DFT results

## CaPb₃ [Pm-3m]
PBEsol results
density: 9.538 g/cm³
mean distance to the nearest neighbour: 3.441 Å
lattice constant a: 4.866 Å
mean distance from the Ca site to its 12 nearest neighbours: 3.441 Å
experimental value: a = 4.891 Å (AuCu3 type)

## MnP₂O₆ (manganese(II) metaphosphate) [C2]
r2SCAN+rVV10 results
density: 2.97 g/cm³
energy above competing phases: 48 meV/atom
cohesive energy: 5.37 eV/atom
experimental value: MnP2O6 (amorphous): density = 2.92 g/cm³ (melt-quenched glass)

## CaNaO₆V₂ [C2/m]
r²SCAN results
density: 3.24 g/cm³
cohesive energy: 5.70 eV/atom
states at Fermi level: 0.15 per eV per atom

## Ba2Hg2Te3F2 [I-4m2]
r²SCAN results
density: 6.74 g/cm³
energy above competing phases: -7 meV/atom
cohesive energy: 3.47 eV/atom